monoclinic Cu<sub>3</sub>AsSe<sub>2</sub>S<sub>2</sub> [C2, No. 5] was studied in HSE06, where its theoretical energy band gap equals 0.25 eV.